DFT results

r²SCAN+rVV10 run on Ag2ScGaSe4 [I-4] finished: hole effective mass mh* in the (001) plane = 3.5 m₀, effective hole mass along the crystallographic c axis = 2.9 m₀
r²SCAN+rVV10 run on NaBBr3 [P21/c] finished: effective mass of holes in the b direction = 2.6 m₀, effective mass of holes at 21° to the bc-plane normal = 3.1 m₀, effective mass of holes in the [10−1] direction = 6.5 m₀
r²SCAN+rVV10 run on BiInSe [Pnma] finished: hole mass along the a-axis = 0.54 m₀, effective hole mass along the crystallographic c axis = 0.63 m₀, effective mass of holes in the b direction = 0.65 m₀
r²SCAN+rVV10 run on CdZnSe2 [Cm] finished: effective mass of holes in the b direction = 0.35 m₀, hole eff. mass (26° from ab-plane normal) = 0.79 m₀, effective hole mass along a direction 26° from the a axis = 1.7 m₀
r²SCAN+rVV10 run on Cs2TlI3 [Immm] finished: effective mass of holes in the b direction = 0.59 m₀, hole mass along the a-axis = 8.1 m₀
r²SCAN+U run on ZnCrSiO5 [P-1] finished: effective mass of holes at 11° to the c-axis = 1.4 m₀, effective hole mass along a direction 8° from the a axis = 3.0 m₀, hole effective mass at 4° from the normal to the ac plane = 4.0 m₀
r²SCAN+U run on Li5Fe5Si7O24 [P1] finished: effective mass of holes in the b direction = 3.2 m₀, hole eff. mass (3° from ab-plane normal) = 14 m₀
r2SCAN run on Cs2Pb3F8 [C2/m] finished: effective hole mass along the crystallographic c axis = 1.9 m₀, effective mass of holes in the b direction = 4.6 m₀